At the r2SCAN level, Mn2Co2As2N [I4/mmm, no. 139] shows a volume of the conventional unit cell of 189.0 Å³ and a number of formula units Z of 2. At the PBEsol level, Pd5P [Cmme, no. 67] shows a volume of the conventional unit cell (24 atoms) of 344.6 Å³. At the WC level, Ti3N2O3 [Cmc21, no. 36] shows a volume of the conventional unit cell (32 atoms) of 365.6 Å³. At the MACE-MPA-0 (machine-learned potential) level, perovskite TiFeO3 shows a volume of the conventional unit cell (Z = 4) of 209.3 Å³. At the r2SCAN level, Ta2MoGa [Fm-3m, no. 225] shows a volume of the conventional unit cell of 264.4 Å³ and a number of formula units Z of 4. At the LDA level, CoNiGe2 [Pmc21, no. 26] shows a volume of the conventional unit cell (8 atoms) of 100.4 Å³. At the PBE+D3 level, AgInTe2 [I-42d, no. 122] shows a volume of the conventional unit cell (16 atoms) of 535.4 Å³. At the PET-OMAD-S (machine-learned potential) level, ordered In0.75Ga0.25Sb0.25As0.75 [Pmm2, no. 25] shows a volume of the conventional unit cell of 226.4 Å³ and a number of atoms in the cell of 8.